Formula  Space group  Theory  Result
F5O5Te2Ti2  P2_1/m  r2SCAN+U+rVV10  volume per atom 14.0 A^3/atom
Bi2HoIO4  P4/mmm  r²SCAN  V_zz at the Bi nucleus -21.3 ×10²¹ V/m²; bismuth electric field gradient (EFG) asymmetry parameter 0.00; magnitude of e²qQ/h at the Bi site 217 MHz; max. NQR freq. (Bi) 36.2 MHz; V_zz at the O nucleus 6.46 ×10²¹ V/m²; oxygen electric field gradient (EFG) asymmetry parameter 0.82
C5H5CoN5O3  P-1  r2SCAN+rVV10  average Bader volume per Co atom 9.4 Å³; average Bader volume per C atom 7.9 Å³; average Bader volume per O atom 16.5 Å³; average Bader volume per N atom 12.5 Å³; average Bader volume per H atom 3.8 Å³
Br2O2SmY  P4mm  r2SCAN+rVV10  conduction-band effective mass 0.67 m0
Fe7Ge(310) surface  Im-3m  r2SCAN+rVV10  E_surf 2.67 J/m2
defect chalcopyrite Al2Se4Zn  -  r²SCAN  ε(0) 8.3
LiAgCl4  C2/c  r2SCAN+rVV10  volume per atom 22.0 A^3/atom
CrFe2V5  I4/mmm  r²SCAN  color coordinate L* 80; a* (CIELAB colour) -1; CIELAB b* (+ yellow, − blue) -1; C* value in CIELAB color space 1